[PBE] Li2TaNbO6 in C2: conventional cell volume = 250.8 Å³, number of formula units Z = 2, volume per atom = 12.54 Å³
[PET-OMat-S (machine-learned potential)] Nb10Sn7 in P-31m: cell volume (17 atoms) = 339.0 Å³
[HSE06] ScCo2BSi in I4mm: volume of the unit cell = 114.8 Å³, number of atoms in the cell = 10, volume per atom = 11.48 Å³
[rVV10] ZnPSeS2 in P-1: volume of the unit cell (10 atoms) = 214.7 Å³, volume per atom = 21.47 Å³